Sr2ScIr4Sn3 [P-4m2] by r2SCAN => convex hull distance ΔE<sub>hull</sub> 51 meV atom⁻¹, atomization energy per atom 5.22 eV/atom, electronic density of states at the Fermi level N(E<sub>F</sub>) 0.42 per eV per atom, γ<sub>bare</sub> 9.8 mJ/(mol K²), ρ<sub>calc</sub> 10.12 g/cc, formation energy E<sub>f</sub> calculated with spin–orbit coupling (SOC) -0.608 eV/atom
HfCoRu2C [P4/mmm] by r2SCAN => convex hull distance ΔE<sub>hull</sub> 131 meV atom⁻¹, atomization energy per atom 6.56 eV/atom, electronic density of states at the Fermi level N(E<sub>F</sub>) 0.26 per eV per atom, γ<sub>bare</sub> 3.05 mJ/(mol K²), ρ<sub>calc</sub> 11.81 g/cc, formation energy E<sub>f</sub> calculated with spin–orbit coupling (SOC) -0.303 eV/atom
CaLa<sub>5</sub>Zn<sub>6</sub> [No. 65] by r2SCAN => convex hull distance ΔE<sub>hull</sub> 10 meV atom⁻¹, atomization energy per atom 2.86 eV/atom, electronic density of states at the Fermi level N(E<sub>F</sub>) 0.90 per eV per atom, γ<sub>bare</sub> 25.4 mJ/(mol K²), ρ<sub>calc</sub> 5.96 g/cc
AlCu<sub>2</sub>GaY [No. 44] by r2SCAN => convex hull distance ΔE<sub>hull</sub> 74 meV atom⁻¹, atomization energy per atom 4.10 eV/atom, electronic density of states at the Fermi level N(E<sub>F</sub>) 0.48 per eV per atom, γ<sub>bare</sub> 5.70 mJ/(mol K²), ρ<sub>calc</sub> 6.11 g/cc
Zr2ZnGe [P21/m] by r2SCAN => convex hull distance ΔE<sub>hull</sub> 31 meV atom⁻¹, atomization energy per atom 4.85 eV/atom, electronic density of states at the Fermi level N(E<sub>F</sub>) 0.57 per eV per atom, γ<sub>bare</sub> 5.32 mJ/(mol K²), ρ<sub>calc</sub> 7.05 g/cc
NbFeGe [P4/nmm] by r2SCAN => convex hull distance ΔE<sub>hull</sub> 0.0 meV atom⁻¹, atomization energy per atom 5.36 eV/atom, electronic density of states at the Fermi level N(E<sub>F</sub>) 0.40 per eV per atom, γ<sub>bare</sub> 2.85 mJ/(mol K²), ρ<sub>calc</sub> 8.23 g/cc
As<sub>2</sub>LaPd<sub>2</sub>Sr [No. 164] by r2SCAN => convex hull distance ΔE<sub>hull</sub> 0.0 meV atom⁻¹, atomization energy per atom 4.54 eV/atom, electronic density of states at the Fermi level N(E<sub>F</sub>) 0.24 per eV per atom, γ<sub>bare</sub> 3.42 mJ/(mol K²), ρ<sub>calc</sub> 7.06 g/cc
SrMgSn [Pnma] by r2SCAN => convex hull distance ΔE<sub>hull</sub> 0.0 meV atom⁻¹, atomization energy per atom 2.92 eV/atom, electronic density of states at the Fermi level N(E<sub>F</sub>) 0.018 per eV per atom, γ<sub>bare</sub> 0.12 mJ/(mol K²), ρ<sub>calc</sub> 4.31 g/cc, formation energy E<sub>f</sub> calculated with spin–orbit coupling (SOC) -0.669 eV/atom
Mg2Co12B7 [Pm] by r2SCAN => convex hull distance ΔE<sub>hull</sub> 107 meV atom⁻¹, atomization energy per atom 5.02 eV/atom, electronic density of states at the Fermi level N(E<sub>F</sub>) 0.57 per eV per atom, γ<sub>bare</sub> 28.4 mJ/(mol K²), ρ<sub>calc</sub> 7.02 g/cc
Ba2MgPd2 [C2/m] by r2SCAN => convex hull distance ΔE<sub>hull</sub> 32 meV atom⁻¹, atomization energy per atom 3.32 eV/atom, electronic density of states at the Fermi level N(E<sub>F</sub>) 0.49 per eV per atom, γ<sub>bare</sub> 5.70 mJ/(mol K²), ρ<sub>calc</sub> 5.82 g/cc
AlITh [No. 164] by r2SCAN+rVV10 => convex hull distance ΔE<sub>hull</sub> 0.0 meV atom⁻¹, atomization energy per atom 4.77 eV/atom, electronic density of states at the Fermi level N(E<sub>F</sub>) 0.38 per eV per atom, γ<sub>bare</sub> 2.73 mJ/(mol K²), ρ<sub>calc</sub> 6.83 g/cc, formation energy E<sub>f</sub> calculated with spin–orbit coupling (SOC) -0.917 eV/atom
Cu<sub>4</sub>NiPd<sub>5</sub> [No. 123] by r2SCAN => convex hull distance ΔE<sub>hull</sub> 10 meV atom⁻¹, atomization energy per atom 4.16 eV/atom, electronic density of states at the Fermi level N(E<sub>F</sub>) 0.46 per eV per atom, γ<sub>bare</sub> 10.9 mJ/(mol K²), ρ<sub>calc</sub> 10.65 g/cc
Bi<sub>3</sub>GeIn<sub>12</sub> [No. 123] by r2SCAN => convex hull distance ΔE<sub>hull</sub> 106 meV atom⁻¹, atomization energy per atom 2.40 eV/atom, electronic density of states at the Fermi level N(E<sub>F</sub>) 0.49 per eV per atom, γ<sub>bare</sub> 18.4 mJ/(mol K²), ρ<sub>calc</sub> 7.92 g/cc, formation energy E<sub>f</sub> calculated with spin–orbit coupling (SOC) 0.071 eV/atom
MnNi7Sb2As2 [I4/mmm] by r2SCAN => convex hull distance ΔE<sub>hull</sub> 95 meV atom⁻¹, atomization energy per atom 4.06 eV/atom, electronic density of states at the Fermi level N(E<sub>F</sub>) 0.48 per eV per atom, γ<sub>bare</sub> 13.6 mJ/(mol K²), ρ<sub>calc</sub> 7.85 g/cc, formation energy E<sub>f</sub> calculated with spin–orbit coupling (SOC) -0.175 eV/atom
Gd3Mg3TlIn2 [P-62m] by r2SCAN => convex hull distance ΔE<sub>hull</sub> 1 meV atom⁻¹, atomization energy per atom 3.14 eV/atom, electronic density of states at the Fermi level N(E<sub>F</sub>) 0.12 per eV per atom, γ<sub>bare</sub> 2.61 mJ/(mol K²), ρ<sub>calc</sub> 6.96 g/cc, formation energy E<sub>f</sub> calculated with spin–orbit coupling (SOC) -0.479 eV/atom
CaIn<sub>4</sub>LaPd<sub>2</sub> [No. 38] by r2SCAN => convex hull distance ΔE<sub>hull</sub> 0.0 meV atom⁻¹, atomization energy per atom 3.72 eV/atom, electronic density of states at the Fermi level N(E<sub>F</sub>) 0.44 per eV per atom, γ<sub>bare</sub> 8.40 mJ/(mol K²), ρ<sub>calc</sub> 7.58 g/cc
Cu<sub>3</sub>Ni<sub>12</sub>V [No. 123] by r2SCAN => convex hull distance ΔE<sub>hull</sub> 37 meV atom⁻¹, atomization energy per atom 4.53 eV/atom, electronic density of states at the Fermi level N(E<sub>F</sub>) 0.85 per eV per atom, γ<sub>bare</sub> 32.2 mJ/(mol K²), ρ<sub>calc</sub> 9.15 g/cc
Ba<sub>6</sub>ClI<sub>3</sub>P<sub>2</sub> [No. 12] by r2SCAN+rVV10 => convex hull distance ΔE<sub>hull</sub> 0.0 meV atom⁻¹, atomization energy per atom 3.97 eV/atom, electronic density of states at the Fermi level N(E<sub>F</sub>) 0.41 per eV per atom, γ<sub>bare</sub> 11.6 mJ/(mol K²), ρ<sub>calc</sub> 4.72 g/cc, formation energy E<sub>f</sub> calculated with spin–orbit coupling (SOC) -1.788 eV/atom
InNi<sub>4</sub>Zn<sub>3</sub> [No. 166] by r2SCAN => convex hull distance ΔE<sub>hull</sub> 62 meV atom⁻¹, atomization energy per atom 3.36 eV/atom, electronic density of states at the Fermi level N(E<sub>F</sub>) 0.59 per eV per atom, γ<sub>bare</sub> 11.04 mJ/(mol K²), ρ<sub>calc</sub> 9.06 g/cc
Al<sub>2</sub>Ba<sub>3</sub>Ga<sub>2</sub> [No. 71] by r2SCAN => convex hull distance ΔE<sub>hull</sub> 51 meV atom⁻¹, atomization energy per atom 3.09 eV/atom, electronic density of states at the Fermi level N(E<sub>F</sub>) 0.82 per eV per atom, γ<sub>bare</sub> 13.44 mJ/(mol K²), ρ<sub>calc</sub> 4.25 g/cc
In<sub>3</sub>LaZn [No. 107] by r2SCAN => convex hull distance ΔE<sub>hull</sub> 30 meV atom⁻¹, atomization energy per atom 2.99 eV/atom, electronic density of states at the Fermi level N(E<sub>F</sub>) 0.20 per eV per atom, γ<sub>bare</sub> 2.40 mJ/(mol K²), ρ<sub>calc</sub> 7.31 g/cc
Mo<sub>6</sub>TaTi [No. 123] by r2SCAN => convex hull distance ΔE<sub>hull</sub> 37 meV atom⁻¹, atomization energy per atom 5.92 eV/atom, electronic density of states at the Fermi level N(E<sub>F</sub>) 0.56 per eV per atom, γ<sub>bare</sub> 10.48 mJ/(mol K²), ρ<sub>calc</sub> 10.54 g/cc, formation energy E<sub>f</sub> calculated with spin–orbit coupling (SOC) -0.118 eV/atom
Ga<sub>2</sub>RhSn [No. 63] by r2SCAN => convex hull distance ΔE<sub>hull</sub> 103 meV atom⁻¹, atomization energy per atom 3.93 eV/atom, electronic density of states at the Fermi level N(E<sub>F</sub>) 0.29 per eV per atom, γ<sub>bare</sub> 2.72 mJ/(mol K²), ρ<sub>calc</sub> 8.54 g/cc, formation energy E<sub>f</sub> calculated with spin–orbit coupling (SOC) -0.327 eV/atom
Ge<sub>4</sub>Ni<sub>17</sub>Se<sub>4</sub> [No. 99] by r2SCAN+rVV10 => convex hull distance ΔE<sub>hull</sub> 12 meV atom⁻¹, atomization energy per atom 4.70 eV/atom, electronic density of states at the Fermi level N(E<sub>F</sub>) 0.41 per eV per atom, γ<sub>bare</sub> 24.2 mJ/(mol K²), ρ<sub>calc</sub> 8.37 g/cc
AuNSc<sub>2</sub>V [No. 123] by r2SCAN => convex hull distance ΔE<sub>hull</sub> 55 meV atom⁻¹, atomization energy per atom 5.35 eV/atom, electronic density of states at the Fermi level N(E<sub>F</sub>) 0.42 per eV per atom, γ<sub>bare</sub> 5.00 mJ/(mol K²), ρ<sub>calc</sub> 7.52 g/cc, formation energy E<sub>f</sub> calculated with spin–orbit coupling (SOC) -1.180 eV/atom
Ce<sub>2</sub>Ni<sub>3</sub>Si<sub>4</sub>Zn [No. 115] by r2SCAN => convex hull distance ΔE<sub>hull</sub> 0.0 meV atom⁻¹, atomization energy per atom 4.97 eV/atom, electronic density of states at the Fermi level N(E<sub>F</sub>) 0.68 per eV per atom, γ<sub>bare</sub> 16.1 mJ/(mol K²), ρ<sub>calc</sub> 6.69 g/cc
Cu<sub>2</sub>FeNi [No. 160] by r2SCAN => convex hull distance ΔE<sub>hull</sub> 94 meV atom⁻¹, atomization energy per atom 4.24 eV/atom, electronic density of states at the Fermi level N(E<sub>F</sub>) 0.56 per eV per atom, γ<sub>bare</sub> 5.28 mJ/(mol K²), ρ<sub>calc</sub> 8.85 g/cc
Mo<sub>3</sub>Ta<sub>4</sub> [No. 12] by r2SCAN => convex hull distance ΔE<sub>hull</sub> 2 meV atom⁻¹, atomization energy per atom 7.14 eV/atom, electronic density of states at the Fermi level N(E<sub>F</sub>) 0.64 per eV per atom, γ<sub>bare</sub> 10.50 mJ/(mol K²), ρ<sub>calc</sub> 14.24 g/cc, formation energy E<sub>f</sub> calculated with spin–orbit coupling (SOC) -0.187 eV/atom
Ba<sub>2</sub>In<sub>2</sub>Zn<sub>3</sub> [No. 12] by r2SCAN => convex hull distance ΔE<sub>hull</sub> 92 meV atom⁻¹, atomization energy per atom 2.24 eV/atom, electronic density of states at the Fermi level N(E<sub>F</sub>) 0.74 per eV per atom, γ<sub>bare</sub> 12.11 mJ/(mol K²), ρ<sub>calc</sub> 5.59 g/cc
MgS<sub>4</sub>ScTi [No. 74] by r2SCAN => convex hull distance ΔE<sub>hull</sub> 44 meV atom⁻¹, atomization energy per atom 4.99 eV/atom, electronic density of states at the Fermi level N(E<sub>F</sub>) 0.24 per eV per atom, γ<sub>bare</sub> 4.06 mJ/(mol K²), ρ<sub>calc</sub> 2.80 g/cc
AsHfMn [No. 62] by r2SCAN => convex hull distance ΔE<sub>hull</sub> 5 meV atom⁻¹, atomization energy per atom 4.92 eV/atom, electronic density of states at the Fermi level N(E<sub>F</sub>) 0.56 per eV per atom, γ<sub>bare</sub> 3.99 mJ/(mol K²), ρ<sub>calc</sub> 10.71 g/cc, formation energy E<sub>f</sub> calculated with spin–orbit coupling (SOC) -0.763 eV/atom
Na2AgCuBr6 [P1] by r2SCAN+rVV10 => convex hull distance ΔE<sub>hull</sub> 47 meV atom⁻¹, atomization energy per atom 2.74 eV/atom, electronic density of states at the Fermi level N(E<sub>F</sub>) 0.20 per eV per atom, γ<sub>bare</sub> 4.7 mJ/(mol K²), ρ<sub>calc</sub> 4.40 g/cc